Calculated properties

When Ca5Zn6 (Cmmm) is calculated with r²SCAN, the volume of the unit cell is 548.9 Å³ and the number of formula units Z is 2.

We ran r2SCAN+rVV10 on AgCuS (copper silver sulfide) (Cmcm) and found that its volume of the unit cell is 221.9 Å³, its number of formula units Z is 4 and its volume per atom is 18.49 Å³.

We ran r2SCAN+rVV10 on DyH2Br (R-3m) and found that its volume of the unit cell (hexagonal axes, Z = 6) is 370.3 Å³.

We ran LDA on CIN (R3m) and found that its volume of the unit cell (hexagonal axes) is 202.4 Å³ and its number of formula units Z is 3.

We ran LDA on NbZn2Co (P4/mmm) and found that its volume of the unit cell (Z = 1) is 52.89 Å³.

We ran GGA-PBEsol on Sr2SnHfO6 (P4/mmm) and found that its volume of the unit cell (Z = 1) is 135.8 Å³ and its volume per atom is 13.58 Å³.

When Gd2Sn2O7 (gadolinium stannate) (C2/m) is calculated with GGA-PBEsol, the volume of the unit cell is 361.1 Å³, the number of atoms in the cell is 22 and the volume per atom is 16.41 Å³.

When Li4Cd2SiGeO8 (C2) is calculated with MACE-MPA-0+D3(BJ) (machine-learned potential), the volume of the unit cell (32 atoms) is 389.7 Å³.

We ran PET-MAD-S 1.6 (machine-learned potential) on 2H-strontium nickelate and found that its volume of the unit cell (Z = 2) is 119.1 Å³.

We ran MACE-MPA-0+D3(BJ) (machine-learned potential) on Sn2SiGeO8 (I-4) and found that its volume of the unit cell (24 atoms) is 245.4 Å³ and its volume per atom is 10.22 Å³.

When PaAuHg2 (Fm-3m) is calculated with r²SCAN, the volume of the unit cell (Z = 4) is 359.0 Å³.

When Pd2P4SO11 (P2) is calculated with MACE-MPA-0 (machine-learned potential), the volume of the unit cell (Z = 1) is 282.3 Å³.